Computed values

Within r²SCAN, Sr₃Ni₂Si₃ (Cmcm) is found to have a hyperbolic spectral bandwidth Δ(ħω) of 0.00 eV and an average interband ε₂ between 800 and 2500 nm of 23.
Within r²SCAN, Ca₅CuGa₄ (P4/mmm) is found to have a hyperbolic spectral bandwidth Δ(ħω) of 0.00 eV and an average interband ε₂ between 800 and 2500 nm of 22.
Zr₆IrAs₂ (P6̄2m) was studied in r²SCAN, where its hyperbolic spectral bandwidth Δ(ħω) equals 0.00 eV and its average interband ε₂ between 800 and 2500 nm equals 38.
Within r²SCAN, Nb₂Pd (Fmmm) is found to have a hyperbolic spectral bandwidth Δ(ħω) of 0.00 eV and an average interband ε₂ between 800 and 2500 nm of 47.
CaAu₃Si (P4/nmm) was studied in r²SCAN, where its hyperbolic spectral bandwidth Δ(ħω) equals 0.00 eV and its average interband ε₂ between 800 and 2500 nm equals 23.
Sc₃Ga₂Al (Cmmm) was studied in r²SCAN, where its hyperbolic spectral bandwidth Δ(ħω) equals 0.00 eV and its average interband ε₂ between 800 and 2500 nm equals 26.
LaZn9Al2 (I41/amd) was studied in r²SCAN, where its hyperbolic spectral bandwidth Δ(ħω) equals 0.00 eV and its average interband ε₂ between 800 and 2500 nm equals 78.
Within r²SCAN, CaScAg₄ (Cmmm) is found to have a hyperbolic spectral bandwidth Δ(ħω) of 0.00 eV and an average interband ε₂ between 800 and 2500 nm of 19.